formula & space group & theory & volume of the conventional unit cell [Å³] & number of formula units Z \\
\hline
NiCo2La5 & I4/mcm & r²SCAN & 825.3 & 4 \\